Formula	Symmetry	Functional	net magnetic moment μ [Bohr magnetons per atom]
Li$_{6}$Co$_{3}$I$_{14}$	P-1	r²SCAN	0.00